Calculated properties

We ran DFT-HSE06 on MgLa$_2$ZrO$_6$ [No. 146] and found that its unit cell volume (hexagonal axes, Z = 3) is 397.0 Å³ and its volume per atom is 13.23 Å³.
We ran PET-OMat-S (machine-learned potential) on AgCuIn$_4$ [No. 67] (remark: doubtful: it relaxed to a cell whose proportions differ from the given one's by over 8%) and found that its unit-cell volume is 526.1 Å³, its number of atoms in the cell is 24 and its volume per atom is 21.92 Å³.